- AlN in R3m: r2SCAN strongest infrared line 669 cm-1, strongest infrared line's intensity 1275 km/mol, total infrared intensity 2075 km/mol, highest polar longitudinal frequency 915 cm-1; vs measured: AlN (wurtzite, P63mc): zone-centre LO phonon 893 cm⁻¹ (A1)
- Cd₂Zn₃SSe₄ in R3m, -3% biaxial strain in the (11-20) plane: PET-OMat-S+D3(BJ) (machine-learned potential) lowest optical phonon at the zone centre (negative if imaginary) 22.75 cm⁻¹
- Hf₂V₃P₂ in C2/m: r2SCAN net moment 0.0 μB/atom
- Pb₂O₃ in Pnma: r2SCAN electron density of states mass 2.6 m_e, effective density of conduction states at 300 K 1.1e+20 per cm³, distance to the next conduction band 0.71 eV, hole mass 1.6 m_e, hole density of states mass 4.0 m_e, effective density of valence states at 300 K 2e+20 per cm³
- La₂MgIr₃Sb₄ in P4̄m2: r2SCAN density 9.99 g/cm³
- Cu₄CdZnSn₂S₈ in P4̄2m, Mg_Cu defect: HSE06 transition level above valence band (+1/0) 1.12 eV, transition level below conduction band (+1/0) 0.01 eV
- Cu₄HgF₁₂ in Immm: r2SCAN states at the Fermi level 0.092 per eV per atom
- MgCd₂O₃ in Cc: r2SCAN (remark: signs depend on the cell's orientation) Pockels coefficient (r23) -1.88 pm/V, Pockels coefficient (r42) -1.84 pm/V, Pockels coefficient (r53) 0.39 pm/V, Pockels coefficient (r31) 0.29 pm/V